Compound & Symmetry & Theory & Electron drift velocity reduction from E$_{peak}$ to 2E_peak [%] & Peak electron drift velocity [10⁷ cm/s] & Electric field to reach 90% of the maximum electron drift velocity [kV/cm] & Electron drift mobility in the field direction from Monte Carlo simulation [cm² V⁻¹ s⁻¹] & Field strength at which the electron drift velocity v$_{d}$ peaks [kV/cm] & Mean electron energy ⟨E⟩ (F = 100 kV/cm) [eV] \\
\hline
Zn$_{3}$SeS$_{2}$ & #9 & ensemble Monte Carlo (on r2SCAN's valleys corrected by HSE06) & 37 & 1.86 & 42 & 600 & 54 & 0.948 \\